Mn₃Pd₄In [Pmma] was studied in DFT (r2SCAN), where its volumetric mass density equals 9.42 g/cm^3, its E_hull (compound itself excluded from the hull) equals 44 meV atom⁻¹, its cohesive energy equals 4.07 eV/atom and its density of states at the Fermi energy equals 0.27 per eV per atom. amorphous Si90Ti10 oxynitride with 6% N was studied in a learned potential, where its specific mass equals 2.309 g/cm^3, its total atomic number density equals 67.169 atoms/nm³ and its mean cationic coordination number equals 4.030.